Computed values

Within SCAN+rVV10, MoCd6 (Fm-3m) is found to have a total spin moment of 0.21 μB/formula unit.
Ru3PtAl4 (Pmmm) was studied in r2SCAN meta-GGA, where its net magnetic moment equals 0.00 μB/formula unit.
Al5Sb3Te3 (Pmm2) was studied in r2SCAN+rVV10, where its net magnetic moment equals 0.00 μB per formula unit.
Ba4ZrTi3O12 (R3m) was studied in HSE06 hybrid DFT, where its total magnetic moment equals 0.00 μB per formula unit.
Na2NiO2 (I4/mmm) was studied in DFT (PBEsol) (remark: not the ground state), where its magnetic moment equals 2.0 μB per formula unit.
Fe3Co2Ni (P4/mmm) was studied in WC, where its net moment equals 12.40 μB/formula unit.
BaMnS2 (Cmcm) was studied in r2SCAN+rVV10, where its magnetic moment per formula unit equals 0.00 μB.
Mo3Fe (Pm-3n) was studied in DFT-LDA, where its net moment per formula unit equals 0.00 μB.
CoMn (P4/mmm) was studied in DFT (PBEsol), where its total spin moment equals 0.00 μB/formula unit.
NaCaP (P4/nmm) was studied in r2SCAN meta-GGA, where its total magnetic moment per formula unit equals 0.00 μB.
ZnScInSnO6 (R3) was studied in r2SCAN meta-GGA, where its net moment equals 0.00 μB/formula unit.
SrLa2WO7 (P21/c) was studied in r2SCAN meta-GGA, where its magnetic moment equals 0.00 μB per formula unit.
RhCo (P-6m2) was studied in rVV10, where its magnetic moment per formula unit equals 2.49 μB.
Within r2SCAN+rVV10, In4Sb3As (P-43m) is found to have a magnetic moment of 0.00 μB per formula unit.
Within r2SCAN meta-GGA, CeZr2N4 (Cmcm) is found to have a net moment per formula unit of 0.00 μB.
α-Ta2C (P-3m1) was studied in r2SCAN+rVV10, where its net magnetic moment equals 0.00 μB per formula unit.